FrHS2O6F2 (C2/c, monoclinic) | DFT (r2SCAN) | me* along b: 0.51 m0 | electron m* at 8° relative to [10−1]: 0.54 m0 | electron m* at 18° relative to [101]: 0.55 m0
orthoferrite YFeO3 | BLYP (remark: without LO-TO splitting) | ω_max(Γ): 520 cm^-1
Zn7S4Se3 (R3m) | Stillinger-Weber (force field) | bulk modulus B: 83 GPa
Sr2Ag(BO3)2 (C2/m) | hybrid DFT (HSE06) | computed bandgap: 2.1 eV